## alpha-magnesium orthosilicate
r2SCAN meta-GGA results
remark: no self-trapped carrier was found
electron self-trapping energy: 0.00 eV

## tetragonal sodium orthoniobate in P4_122
r2SCAN meta-GGA results
electron self-trapping energy: 0.81 eV
depth of the electron polaron state below the conduction band minimum: 1.96 eV
depth of the self-trapped electron level on Nb: 1.96 eV